Simulation summary

Compound & Symmetry & Method & Result \\
\hline
SrCaGaGe & Amm2 & r2SCAN meta-GGA & ρλ product along the least favorable axis 206 ×10⁻¹⁶ Ω m² \\
Cs2PbPdF6 & Fm-3m & r2SCAN meta-GGA & size of the spin moment per palladium atom with spin-orbit interaction included 1.37 μB \\
C$_{6}$O$_{3}$N$_{6}$ & No. 4 & r²SCAN+D4 & shear modulus 3 GPa; Young's modulus (Y) 9 GPa \\
Pd$_{2}$La$_{3}$Ge$_{3}$ & No. 63 & r2SCAN meta-GGA & absorption cross section per particle volume (C$_{abs}$/V) for a small sphere immersed in water, 400 to 700 nm 15 μm²/μm³; absorption cross section per particle volume (C$_{abs}$/V) for a small sphere immersed in water, 700 to 1350 nm 6.4 μm²/μm³ \\